Calculated properties

- rhombohedral intermetallic Co₂Cu₄Al [R3m, rhombohedral]: r2SCAN (remark: doubtful) conventional cell volume (hexagonal axes, 21 atoms) 245.4 Å³